DFT results

| Formula | Space group | System | Theory | Result |
|---|---|---|---|---|
| triclinic AlPSeS$_3$ | P1 | - | r²SCAN | K/μ 1.49; longitudinal sound velocity 4.23 km/s; speed of sound (transverse waves) 2.52 km/s; average speed of sound 2.79 km/s; T$_D$ 289 K; κ$_{min}$ 0.62 W/mK |
| ScTi2B6 | P6/mmm | (0001) surface | r²SCAN | vacuum work function 3.45 eV |
| tetragonal CsLiOsO$_4$ | I-4 | - | MACE-MPA-0 (machine-learned potential) | min. optical phonon freq. at Γ (imag. as negative) 64.66 cm⁻¹ |
| monoclinic Ni$_4$ZnSb | C2/m | - | r²SCAN | reflectance at a wavelength of 450 nm 40 %; reflectance at a wavelength of 550 nm 50 %; reflectance at a wavelength of 633 nm 57 %; reflectance at a wavelength of 650 nm 58 % |
| tetragonal Pu$_2$Pd$_2$In | P4/mbm | - | r²SCAN | 1D u$_{rms}$(Pu) at 0 K 0.033 angstrom; 1D u$_{rms}$(Pd) at 0 K 0.043 angstrom; 1D u$_{rms}$(In) at 0 K 0.042 angstrom |
| tetragonal InBSb$_2$ | P-4m2 | uniaxially strained by +2% along [100] | GGA-PBEsol | V/N 25.4 A^3/atom |
| orthorhombic Fe | Cmcm | - | r²SCAN | C$_{abs}$/V of a small sphere in water (400–700 nm) 15 μm²/μm³; C$_{abs}$/V of a small sphere in water (700–1350 nm) 6.5 μm²/μm³ |
| tetragonal MgCd$_4$S$_5$ | I-4 | antisite S on the Cd sublattice (S$_{\mathrm{Cd}}$) | HSE | (1-/2-) thermodynamic transition level above the valence band edge 2.16 eV; (1-/2-) thermodynamic transition level below the conduction band edge 0.42 eV |
| LaMg2Ru | Pnma | - | r²SCAN | bare plasma frequency ω$_{pl}$ 2.62 eV; square root of the mean-square Fermi velocity 3.85 ×10⁵ m/s; ρ$_{0λ}$ product 29.1 ×10⁻¹⁶ Ω m²; smallest principal plasma frequency 2.46 eV; maximum Drude plasma frequency 2.85 eV; ρ$_{0λ}$ along the best axis 25.5 ×10⁻¹⁶ Ω m² |
| monoclinic Ag$_3$FeF$_7$ | Cm | - | HSE | max abs(m) in Fe atomic spheres 4.08 μB; max abs(m) in Ag atomic spheres 0.30 μB; max abs(m) in F atomic spheres 0.21 μB |
| triclinic CuC$_6$N$_5$H$_4$ | P-1 | - | r2SCAN+rVV10 | elongation ratio of the Wulff shape 1.43; flatness of the equilibrium crystal habit 2.26; fraction of the Wulff shape covered by the predominant {hkl} family 38 %; average surface energy γ$_{avg}$ of the Wulff particle 0.20 J/m2; formation energy E$_f$ of 5 nm NPs 0.145 eV per atom; Wadell sphericity of the Wulff polyhedron 0.75 |
| tetragonal CsTlRuO$_4$ | I-4 | - | r2SCAN+rVV10 | 5p-projected electron count per Cs site in the occupied bands 5.9; mean energy of the filled cesium 5p states measured from the valence band edge -8.32 eV; 6s-projected electron count per Tl site in the occupied bands 1.8; mean energy of the filled thallium 6s states measured from the valence band edge -4.21 eV; 6p-projected electron count per Tl site in the occupied bands 0.5; mean energy of the filled thallium 6p states measured from the valence band edge -4.25 eV |